Sc5TeSe5 (C2/m)
functional: r²SCAN
mean Bader charge (Sc): 1.66 e
mean Bader charge (Te): -1.41 e
mean Bader charge (Se): -1.37 e

C11H11CaNO7 (P-1, triclinic)
functional: r2SCAN+rVV10
volume: 10 Å³/atom